Computed values

According to r²SCAN, La3AsS3 (P21/m) has a cell volume of 408.6 Å³, a number of formula units Z of 2 and a volume per atom of 29.19 Å³.
According to PBEsol, Hf3SnO8 (P-43m) has a cell volume of 131.8 Å³ and a number of formula units Z of 1.
According to PET-OMAD-S (machine-learned potential), CdZn3Se4 (R3m) has a cell volume (hexagonal axes) of 570.0 Å³, a number of formula units Z of 3 and a volume per atom of 23.75 Å³.
At the HSE06+D3(BJ) level, ScBrI2 (Cm) shows a cell volume of 319.8 Å³ and a number of formula units Z of 2.
According to HSE06, Gd2Mn2Si5Ge (Amm2) (remark: doubtful) has a cell volume of 356.8 Å³ and a number of formula units Z of 2.
According to PBE, BiVO4 (I4/mcm) has a cell volume of 313.7 Å³, a number of atoms in the cell of 24 and a volume per atom of 13.07 Å³.
According to PBE, Mg6Fe16P7 (Fm-3m) has a cell volume (116 atoms) of 1395 Å³.
According to PBEsol, CaMg2Bi2 (P-3m1) has a cell volume of 147.4 Å³, a number of atoms in the cell of 5 and a volume per atom of 29.48 Å³.
According to PBEsol, L11 PtCo (R-3m) has a cell volume (hexagonal axes) of 78.31 Å³ and a number of atoms in the cell of 6.
At the MACE-MPA-0+D3(BJ) (machine-learned potential) level, Sc3AlO6 (Cm) shows a cell volume of 242.5 Å³ and a number of atoms in the cell of 20.
At the r²SCAN level, BaPbTi2O6 (I4mm) shows a cell volume (Z = 2) of 260.8 Å³.
According to rVV10, Hf2ZrSnSe6S2 (C2) has a cell volume (Z = 2) of 615.6 Å³ and a volume per atom of 25.65 Å³.
At the HSE06 level, TaV2C2 (R-3m) shows a cell volume (hexagonal axes, Z = 3) of 163.0 Å³.
At the rVV10 level, cotunnite-type tin(II) chloride (Pnma) shows a cell volume (Z = 4) of 316.4 Å³ and a volume per atom of 26.37 Å³.
At the Stillinger-Weber (force field) level, GaN (gallium(III) nitride) shows a cell volume (4 atoms) of 45.93 Å³.
At the PET-OMat-S+D3(BJ) (machine-learned potential) level, Zn3Se2Te (C222) shows a cell volume of 263.6 Å³ and a number of atoms in the cell of 12.